Task: estimate the r2SCAN result for triclinic LiV3(BO3)2(CO3)2 in P-1.
Answer: magnetic moment 6.0 μB/formula unit

Task: estimate the r2SCAN+rVV10 result for monoclinic CuAsF5 in Cc.
Answer: magnetic moment 0.00 μB per formula unit

Q: What does r2SCAN+rVV10 give for monoclinic LiCdBS3 in Cc?
A: The net moment is 0.00 μB/formula unit.

Q: What does r2SCAN+rVV10 give for rhombohedral HoH2I in R-3m (remark: 4f moments left out)?
A: The net magnetic moment is 0.00 μB per formula unit.

Q: What does PBE give for tetragonal Mn6InGaC2 in P4/mmm (remark: another spin order may be lower)?
A: The total spin moment per formula unit is 9.57 μB.

Task: estimate the r2SCAN result for Na2CdGeO4 in Pc.
Answer: magnetic moment 0.00 μB/formula unit

Q: What does PBEsol give for La2FeAlO6 in P4/mmm (remark: another spin order may be lower)?
A: The net magnetic moment is 1.26 μB per formula unit.

Q: What does r2SCAN give for cubic Co7Ge in Im-3m?
A: The magnetic moment is 12.90 μB per formula unit.

Q: What does r2SCAN+rVV10 give for AlPO4 in Cmcm?
A: The total magnetic moment is 0.00 μB per formula unit.

Task: estimate the r2SCAN result for Sr2MgReO6 in I4/m.
Answer: magnetic moment per formula unit 1.0 μB

Q: What does r2SCAN give for Li10Lu10O19 in P2?
A: The net moment is 0.00 μB/formula unit.

Q: What does r2SCAN+rVV10 give for tetragonal Cu2In2TiS4 in P42/mcm?
A: The total magnetization is 0.00 μB per formula unit.

Q: What does r2SCAN give for MnFeAl12 in Amm2?
A: The net moment per formula unit is 0.00 μB.

Q: What does r2SCAN give for orthorhombic MnFe2Pd2Ni7 in Pmm2 (remark: another spin order may be lower)?
A: The magnetic moment is 15.58 μB per formula unit.

Q: What does r2SCAN+rVV10 give for monoclinic Na3PaV2Te6 in C2/m?
A: The net magnetic moment is 6.0 μB per formula unit.

Task: estimate the r2SCAN+U+rVV10 result for monoclinic K2LiTiBr6 in P21/c.
Answer: net magnetic moment per f.u. 1.0 μB

Q: What does PBE give for tetragonal Cu2SiO4 in I41/amd (remark: other calculations of this phase find no net moment)?
A: The total magnetization is 1.95 μB per formula unit.

Task: estimate the r2SCAN result for hexagonal Tc3Rh in P63/mmc.
Answer: net magnetic moment per f.u. 0.00 μB

Task: estimate the HSE06+D3 result for orthorhombic PbBi2Te2Se2 in Pnma.
Answer: net moment 0.00 μB/formula unit

Task: estimate the r2SCAN result for rhombohedral Ag6InF12 in R-3.
Answer: total magnetic moment 3.00 μB/formula unit

Task: estimate the r2SCAN result for orthorhombic FeRu3O8 in Immm.
Answer: net moment 2.31 μB/formula unit

Q: What does r2SCAN give for rhombohedral KZnSb5O12 in R-3m?
A: The net moment per formula unit is 0.00 μB.

Q: What does r2SCAN+rVV10 give for monoclinic GeSe2 in P21/c?
A: The magnetic moment is 0.00 μB per formula unit.

Task: estimate the HSEsol result for monoclinic Cs4Sb2I3Cl9 in Cm.
Answer: magnetic moment 0.00 μB per formula unit